Calculated properties

Formula & Space group & Method & Result \\
\hline
Ti$_2$Te & P6$_3$/mmc & HISS & unit-cell volume 116.9 Å³; number of formula units Z 2 \\
Li$_2$PoS$_3$ & P2$_1$/c & r2SCAN & unit cell volume 498.0 Å³; number of formula units Z 4 \\
SnPtHf & F$\bar{4}$3m & OFR2 & unit cell volume (Z = 4) 251.4 Å³; volume per atom 20.95 Å³ \\
NaCl-type SrS & - & HSE06 & conventional cell volume (8 atoms) 219.8 Å³; volume per atom 27.48 Å³ \\
RuV$_4$Nb & Amm2 & PET-OMAD-S (machine-learned potential) & unit cell volume 164.1 Å³; number of formula units Z 2; volume per atom 13.68 Å³ \\
RuSn$_{15}$Bi$_{16}$O$_{56}$ & P$\bar{1}$ & r2SCAN & unit cell volume 1212 Å³; number of formula units Z 1 \\
Ni$_5$P$_6$TeO$_{24}$ & R3 & r2SCAN+U & unit cell volume (hexagonal axes, 108 atoms) 1281 Å³; volume per atom 11.86 Å³ \\
Al$_3$GaNiY & Cmcm & r2SCAN & volume of the conventional unit cell (Z = 4) 407.3 Å³ \\
CdZnAg$_2$La$_2$ & P$\bar{3}$m1 & MACE-MPA-0 (machine-learned potential) & cell volume 301.0 Å³; number of formula units Z 2; volume per atom 25.08 Å³ \\
zircon-type VBiO$_4$ & - & vdW-DF3-opt2 & conventional cell volume (Z = 4) 346.3 Å³ \\
Al$_2$AuCuSe$_4$ & I$\bar{4}$ & SCAN & cell volume (16 atoms) 362.9 Å³; volume per atom 22.68 Å³ \\
K3AsSe3 & P213 & r2SCAN+rVV10 & unit cell volume 895.2 Å³; number of atoms in the cell 28; volume per atom 31.97 Å³ \\